First-principles data

tetragonal H4NI
functional: PBEsol+D3(BJ)
cell volume (12 atoms): 149.5 Å³

NbV2Zn3 (C2/m)
functional: PET-OMAD-S (machine-learned potential)
unit cell volume: 166.5 Å³
number of atoms in the cell: 12
volume per atom: 13.87 Å³

Ba3Ta2S7 (I4/mmm)
functional: r²SCAN
volume of the unit cell (24 atoms): 593.3 Å³

MgSn2O3 (Pmn2_1, orthorhombic)
functional: r²SCAN
unit-cell volume: 229.5 Å³
number of atoms in the cell: 12

RbNa2BO3 (Pmmn)
functional: r²SCAN
volume of the conventional unit cell (Z = 2): 190.5 Å³
volume per atom: 13.61 Å³

Pt6WTi (P-6m2, hexagonal)
functional: HSE
volume of the unit cell: 120.2 Å³
number of atoms in the cell: 8

GaMgYLa (P4mm, tetragonal)
functional: GGA-PBEsol
volume of the conventional unit cell: 103.5 Å³
number of formula units Z: 1

Lu4NO3 (Pm-3m, cubic)
functional: r²SCAN
unit-cell volume (8 atoms): 102.7 Å³
volume per atom: 12.83 Å³

Ga2GeO (I-42d, tetragonal)
functional: GGA-PBEsol
unit cell volume (16 atoms): 271.7 Å³

Ga2Sc2La (I4/mmm, tetragonal)
functional: GGA-PBEsol
volume of the unit cell (10 atoms): 233.5 Å³

TiFeCl5 (C2/m, monoclinic)
functional: r²SCAN+U+rVV10
unit cell volume (28 atoms): 646.2 Å³
volume per atom: 23.08 Å³

aluminum(III) oxide (C2/c, monoclinic)
functional: r²SCAN
volume of the unit cell: 735.2 Å³
number of atoms in the cell: 80
volume per atom: 9.190 Å³

NiPd2Mo2Si4 (P3m1, trigonal)
functional: GGA-PBE
volume of the conventional unit cell: 143.7 Å³
number of formula units Z: 1

GeSi3O8 (Cmmm, orthorhombic)
functional: GGA-PBEsol
volume of the unit cell: 197.8 Å³
number of formula units Z: 2

GeC5Si2 (Cm, monoclinic)
functional: GFN1-xTB (tight binding)
conventional cell volume (Z = 2): 158.3 Å³

Zn2Au3Cu3Ba8 (P1, triclinic)
functional: r²SCAN+D3(BJ)-ATM
cell volume V: 530.8 Å³
number of formula units Z: 1
volume per atom: 33.17 Å³